Computed values

* HgMnSSe [Cm]: DFT (r2SCAN) (remark: not the ground state) largest spin moment on one atom 4.443 μB
* Pt6Cu5Ga [Immm]: DFT (r2SCAN) mean interband ε2 from 800 to 2500 nm 29
* CuMgGe2O6 [C2/c]: DFT (r2SCAN) bulk over shear modulus 2.91, longitudinal sound speed 5.64 km/s, transverse sound speed 2.74 km/s, mean sound speed 3.08 km/s, Debye temperature 412 K, minimum lattice thermal conductivity 1.2 W/(m K)
* ZrVPt4Ga2 [P-3m1], 2/2 SL: DFT (PBEsol) density 13.69 g/cm³, mean distance to the nearest neighbour 2.596 Å, lattice constant a 4.228 Å, lattice constant c 16.64 Å, mean distance from Zr to its 14 nearest neighbours 3.025 Å, mean distance from V to its 14 nearest neighbours 2.921 Å
* La3In5O12 [Ia-3d]: DFT (r2SCAN) energy above hull 46 meV/atom, cohesive energy 5.41 eV/atom, density 6.58 g/cm³
* YSc2MgIn4 [R-3m]: DFT (r2SCAN) field gradient Vzz (Y) -2.21 ×10²¹ V/m², field gradient's asymmetry (Y) 0.00, field gradient Vzz (Sc) 0.15 ×10²¹ V/m², field gradient's asymmetry (Sc) 0.00, quadrupole coupling size (Sc) 0.794 MHz, highest NQR line (Sc) 0.170 MHz
* CoPtGa2O6 [Pcca]: r²SCAN+U (remark: the magnetic order is undecided) net moment 0.0 μB/atom
* PbTi2O5(010) [Pmmn], terminated by O over Ti, O and PbO: DFT (r2SCAN) outer atoms move out from slab middle (O) 0.08 Å
* LiAc2BiO6 [P21/c]: r²SCAN shifted to the HSE06 gap refractive index at long wavelengths 2.07, electronic permittivity 4.27, refractive index at 589 nm 2.12, birefringence at long wavelengths 0.023, birefringence at 589 nm 0.025, Abbe number 25
* TlAsO4 (thallic arsenate) [Cmcm]: DFT (r2SCAN) energy above hull 0.0 meV/atom, cohesive energy 3.84 eV/atom, density 6.74 g/cm³, formation energy with spin-orbit coupling -1.102 eV/atom
* TaCoP [Pnma]: DFT (r2SCAN) states at the Fermi level 0.43 per eV per atom
* ReInAl2 [I4/mmm]: DFT (PBEsol) lowest optical phonon at the zone centre (negative if imaginary) 72.44 cm⁻¹
* La8IrAl2 [C2/m]: DFT (r2SCAN) absorption of a small sphere in water (400 to 700 nm) 15 μm²/μm³, absorption of a small sphere in water (700 to 1350 nm) 4.1 μm²/μm³
* RbAg3S2 [C2/m], Dy on Ag's site, site 4i at 0.4 0 0.35: r²SCAN with HSE06 band edges (remark: further charges may be stable; 4f levels left out) transition level above valence band (+2/+1) 1.06 eV, transition level below conduction band (+2/+1) 0.08 eV, transition level above valence band (+1/0) 1.12 eV, transition level below conduction band (+1/0) 0.02 eV
* CsGaGeSe3 [Cmcm]: r²SCAN+rVV10 mean Bader basin volume (Cs) 37.5 Å³, mean Bader basin volume (Ga) 14.2 Å³, mean Bader basin volume (Ge) 17.6 Å³, mean Bader basin volume (Se) 34.6 Å³
* Ag3InI6 [C2], neutral I vacancy, I-rich: r²SCAN+rVV10 defect formation energy 1.9 eV
* Li2CaThS4 [P2/m]: DFT (r2SCAN) field gradient Vzz (Ca) 0.80 ×10²¹ V/m², field gradient's asymmetry (Ca) 0.25, quadrupole coupling size (Ca) 0.788 MHz, highest NQR line (Ca) 0.168 MHz, field gradient Vzz (Th) -14.9 ×10²¹ V/m², field gradient's asymmetry (Th) 0.99
* Y10Sn3Sb3 [P-62m]: DFT (r2SCAN) absorption of a small sphere in water (400 to 700 nm) 15 μm²/μm³, absorption of a small sphere in water (700 to 1350 nm) 6.0 μm²/μm³
* CeGdSbI2 [P3m1]: hybrid DFT (HSE06) calculated band gap 0.0 eV
* ordered InAs0.2Sb0.8 [Cm], neutral In on the Sb site (InSb) (site 2 of 4), relative to the pure elements, supercell of 30 atoms: hybrid DFT (HSE06) (remark: doubtful: it includes the strain energy of another functional's geometry) defect formation energy 2.0 eV
* amorphous Be1O0.61N0.26 on InGaSb2: dielectric-dependent PBE0 (remark: a learned potential made the glass; this method failed its lab check) calculated insulator gap 6.585 eV
* ordered LuI0.5Cl0.5Br2 [P1], in the In2IClBr4 lattice: rVV10 lowest optical phonon at the zone centre (negative if imaginary) 42.87 cm⁻¹
* Fe3Co3Ni [R3m]: DFT (r2SCAN) density of states within about 0.2 eV of the Fermi level 0.806 states/eV per atom, spin polarisation near the Fermi level -67.63 %, largest spin moment on one atom 2.889 μB
* a-N40O20Si40, Mn-for-Si substitution (MnSi), ⟨…⟩ over sites: hybrid DFT (HSE06) (remark: this method missed its lab check in oxides; a learned potential made the glass; only 2 of 6 sites gave a value) vertical level above valence band (charge 0 to +1) -0.13 eV, vertical level below conduction band (charge 0 to +1) 5.01 eV
* Tl2PtBrCl5 [I4mm]: r²SCAN+rVV10 shifted to the HSE06 gap refractive index at 589 nm (across c) 2.29, refractive index at 589 nm (along c) 2.35
* MgZn2WP4 [I-42m]: DFT (PBEsol) energy of formation -0.1 eV/atom
* LaScNi2Si2 [P-3m1]: DFT (r2SCAN) phonon energy below which half of the resistivity at 77 K lies 12 meV
* AlRh3Ir8V12O48 [C2/m]: r²SCAN+U volume 12 Å³/atom
* La6BO6N3 [Cmcm], neutral B-site vacancy (VB), B-rich: DFT (r2SCAN) (remark: ends as another defect, in which one N atom has moved into the empty site) defect formation energy 5.1 eV
* wolframite-type MgWO4 [P2/c]: DFT (r2SCAN) (remark: doubtful) hole mass (harmonic mean over directions) 4.000 m_e
* Li2Tl2PaSe4 [C2/m]: r²SCAN+rVV10 shifted to the HSE06 gap calculated onset above band gap 0.05 eV, onset of direct absorption at 10 per μm 3.88 eV, direct absorption at 589 nm 0.79 per μm, efficiency of an ideal solar cell 0.5 μm thick by direct absorption 17.0 %
* Pt6GeSi2 [Cmcm]: PET-OMAD-S (machine-learned potential) volume 16 Å³/atom